Formula	Space group	Method	Result
A15 Mo<sub>3</sub>Ge	-	GGA-PBEsol	cell volume V (Z = 2) 118.2 Å³
Na2YSbO4	P2/m	SevenNet-l3i5 (machine-learned potential)	unit cell volume 115.2 Å³; number of formula units Z 1
trigonal HgBiAs	P3m1	r2SCAN+rVV10	cell volume V (Z = 1) 82.17 Å³
monoclinic Pb<sub>5</sub>ZnS<sub>5</sub>Te	Cm	PET-OMat-S (machine-learned potential)	unit-cell volume 688.2 Å³; number of atoms in the cell 24
tetragonal EuZn<sub>2</sub>Ge<sub>2</sub>	P4/nmm	r2SCAN meta-GGA	cell volume V (Z = 2) 195.0 Å³
orthorhombic TiVSi<sub>4</sub>	F222	GGA-PBEsol	conventional cell volume 314.0 Å³; number of atoms in the cell 24
Sr3Y2Cu4Si3	P-3m1	r2SCAN meta-GGA	cell volume V 299.0 Å³; number of atoms in the cell 12
monoclinic Sc<sub>3</sub>Y<sub>2</sub>Al<sub>3</sub>N<sub>8</sub>	Cm	r2SCAN meta-GGA	unit cell volume 366.8 Å³; number of formula units Z 2; volume per atom 11.46 Å³
hexagonal Sr<sub>3</sub>RhPt<sub>2</sub>	P6<sub>3</sub>/mcm	GGA-PBEsol	volume of the unit cell (Z = 2) 319.7 Å³
B2 FeAl	-	BEEF-vdW	unit cell volume 24.34 Å³; number of formula units Z 1
InTe	Fm-3m	N12	cell volume V 237.0 Å³; number of formula units Z 4
low quartz (SiO<sub>2</sub>)	-	DFT-LDA	conventional cell volume (Z = 3) 110.4 Å³
Na2SnH2F8	C2/m	r2SCAN meta-GGA	cell volume 303.9 Å³; number of atoms in the cell 26
MgAl2SiN4	P21	r2SCAN+rVV10	unit cell volume 333.8 Å³; number of formula units Z 4; volume per atom 10.43 Å³
monoclinic VAu	P2/m	DFT-LDA	volume of the unit cell (Z = 3) 87.49 Å³
C14 NbMn<sub>2</sub>	-	DFT-LDA	volume of the unit cell (12 atoms) 148.9 Å³
trigonal NaBa<sub>2</sub>TcH<sub>6</sub>	P-3m1	r2SCAN meta-GGA	conventional cell volume 157.1 Å³; number of atoms in the cell 10
rhombohedral Fe<sub>8</sub>Si<sub>7</sub>Ge	R3	GGA-PBEsol	cell volume V (hexagonal axes) 520.2 Å³; number of atoms in the cell 48; volume per atom 10.84 Å³
Ag3Au2Zn	P4/mmm	PET-OMAD-S (machine-learned potential)	conventional cell volume (Z = 1) 98.17 Å³
orthorhombic FePI	Pmn2<sub>1</sub>	r2SCAN meta-GGA	unit cell volume 109.5 Å³; number of atoms in the cell 6
rhombohedral Pt<sub>4</sub>Hg	R-3m	r2SCAN meta-GGA	volume of the unit cell (hexagonal axes) 242.6 Å³; number of formula units Z 3
tetragonal Sc<sub>2</sub>Ag<sub>3</sub>Sb<sub>3</sub>	P4mm	r2SCAN+rVV10	unit cell volume 1810 Å³; number of formula units Z 10; volume per atom 22.63 Å³
rhombohedral BaPdNiGa	R3m	r2SCAN+rVV10	unit cell volume (hexagonal axes, Z = 3) 263.7 Å³; volume per atom 21.98 Å³
tetragonal BaTa<sub>4</sub>O<sub>6</sub>	P4/mmm	MACE-MPA-0 (machine-learned potential)	conventional cell volume 148.3 Å³; number of formula units Z 1; volume per atom 13.48 Å³
orthorhombic SiC<sub>3</sub>	Pmm2	GFN1-xTB (tight binding)	cell volume 89.94 Å³; number of formula units Z 2
orthorhombic Mg<sub>2</sub>Al<sub>2</sub>O<sub>5</sub>	Ima2	SevenNet-l3i5 (machine-learned potential)	unit cell volume 361.1 Å³; number of formula units Z 4
cubic TlCr<sub>2</sub>Te<sub>4</sub>	Fd-3m	r2SCAN meta-GGA	unit cell volume (56 atoms) 1704 Å³
Sr2AlTaO6	P4/mmm	HSE06 hybrid DFT	volume of the unit cell 120.3 Å³; number of atoms in the cell 10
cubic Mn<sub>7</sub>Pb	Fm-3m	PET-OMat-S (machine-learned potential)	unit cell volume 426.5 Å³; number of atoms in the cell 32; volume per atom 13.33 Å³
K2TlCl3	Immm	HSE06 hybrid DFT	unit-cell volume (12 atoms) 394.0 Å³; volume per atom 32.84 Å³
orthorhombic Cs<sub>2</sub>TaNbO<sub>6</sub>	Imm2	HSE06 hybrid DFT	cell volume V (20 atoms) 373.5 Å³; volume per atom 18.67 Å³
BiAl2Se5	C2/m	r2SCAN+rVV10	cell volume V (Z = 4) 847.0 Å³